## monoclinic Ni₅Zn [C2/m]
r²SCAN results
convex hull distance ΔE_hull: 28 meV per atom
crystal binding energy relative to isolated atoms: 4.18 eV atom⁻¹
electronic DOS g(EF): 0.95 per eV per atom
bare electronic specific heat coefficient γ: 13.50 mJ/(mol K²)
crystallographic density Dx: 9.15 g/cm^3

## CaNi3Ga2 [P6/mmm]
r²SCAN+rVV10, quasi-harmonic to first order, at constant pressure, with the electrons' part, if any results
Cp(300 K) from r2SCAN: 144.0 J/(mol K)

## monoclinic Sr₂NiTeO₆ [P2₁/c]
r²SCAN+U results
constant-volume heat capacity at 50 K: 36 J/(mol K)
constant-volume heat capacity at 100 K: 94 J/(mol K)
constant-volume heat capacity at 200 K: 164 J/(mol K)
constant-volume heat capacity at 298 K: 198 J/(mol K)
constant-volume heat capacity at 600 K: 234 J/(mol K)
constant-volume heat capacity at 1000 K: 243 J/(mol K)

## orthorhombic Mg₆NiRh₅ [Immm]
r²SCAN results
convex hull distance ΔE_hull: 6 meV per atom
crystal binding energy relative to isolated atoms: 3.93 eV atom⁻¹
electronic DOS g(EF): 0.44 per eV per atom
bare electronic specific heat coefficient γ: 12.4 mJ/(mol K²)
crystallographic density Dx: 6.82 g/cm^3

## trigonal GaAl₂PAs₂ [P3m1]
PET-OMAD-S (machine-learned potential) results
entropy at 298.15 K: 167.64 J/(mol K)

## tetragonal La₂MgNi₃Sn₄ [P4̄m2]
r²SCAN results
convex hull distance ΔE_hull: 38 meV per atom
crystal binding energy relative to isolated atoms: 4.22 eV atom⁻¹
electronic DOS g(EF): 0.46 per eV per atom
bare electronic specific heat coefficient γ: 11.0 mJ/(mol K²)
crystallographic density Dx: 7.34 g/cm^3
formation energy E_f calculated with spin–orbit coupling (SOC): -0.566 eV atom⁻¹

## monoclinic La₂PdPtSn₄ [Pm]
r²SCAN results
convex hull distance ΔE_hull: 4 meV per atom
crystal binding energy relative to isolated atoms: 4.73 eV atom⁻¹
electronic DOS g(EF): 0.38 per eV per atom
bare electronic specific heat coefficient γ: 7.20 mJ/(mol K²)
crystallographic density Dx: 8.64 g/cm^3
formation energy E_f calculated with spin–orbit coupling (SOC): -0.888 eV atom⁻¹

## K2WBr6 [I4/m]
r²SCAN+U+rVV10 results
constant-volume heat capacity at 50 K: 120.6 J/(mol K)
constant-volume heat capacity at 100 K: 180.9 J/(mol K)
constant-volume heat capacity at 200 K: 211.5 J/(mol K)
constant-volume heat capacity at 298 K: 218.7 J/(mol K)
constant-volume heat capacity at 600 K: 223.2 J/(mol K)
constant-volume heat capacity at 1000 K: 224.1 J/(mol K)

## hexagonal MgTiAu₂ [P6₃/mmc]
PBEsol+DMFT results
electronic specific heat coefficient Cel/T: 9.484 mJ/(mol K²)

## Hf3TaWReB4 [Pm]
r²SCAN, harmonic results
ω_upper/ω_lower of the lowest phonon gap (r2SCAN, 1 for no gap): 2.18
zero-point energy (ZPE) calculated with r2SCAN: 57.9 meV per atom
DFT (r2SCAN) vibrational entropy at T = 298 K: 225 J/(mol K)

## orthorhombic Ba₂BiNbO₆ [Cmc2₁]
a learned potential, harmonic, on a structure that the potential relaxed and DFT didn't results
upper edge divided by lower edge of the lowest-frequency gap in the phonon spectrum computed with a machine-learning force field (1 without a gap): 1.08
vibrational zero-point energy calculated with a machine learning force field: 52.9 meV per atom
vibrational entropy at 298 K from a machine-learning potential: 280 J/(mol K)

## orthorhombic GdLu₇O₁₂ [I2₁2₁2₁]
r²SCAN results
constant-volume heat capacity at 50 K: 76 J/(mol K)
constant-volume heat capacity at 100 K: 182 J/(mol K)
constant-volume heat capacity at 200 K: 330 J/(mol K)
constant-volume heat capacity at 298 K: 404 J/(mol K)
constant-volume heat capacity at 600 K: 472 J/(mol K)
constant-volume heat capacity at 1000 K: 488 J/(mol K)